First-principles data

Within r2SCAN, SrBaBr$_2$ (space group R-3m, No. 166) (cell parameters taken from SrCaBr$_2$) is found to have a lowest optical phonon frequency at Γ (imaginary shown as negative) of 15.57 cm^-1.

SrPtP (space group P-6m2, No. 187) was studied in rMS-RPBEl, where its V/N equals 22.4 Å3/atom.

A (010) slab of blossite (Cu$_2$V$_2$O$_7$) (outermost layer O, subsurface CuO) was studied in r2SCAN, where its onset of empty surface states below the bulk CB edge equals 0.55 eV and its direction-averaged surface stress (tensile positive) equals 0.8 N/m.

Within r2SCAN+rVV10, BaPtBiSb (space group Cmcm, No. 63) is found to have a density of states at the Fermi energy of 0.35 per eV per atom.